{"compound": "Ge1 O6 S2", "space_group": "P2_1/c", "method": "DFT (r2SCAN)", "enthalpy of formation [eV per atom]": -1.30}
{"compound": "Ba2ZnBi2", "space_group": "Ibam", "method": "DFT-PBEsol", "enthalpy of formation [eV per atom]": -0.77}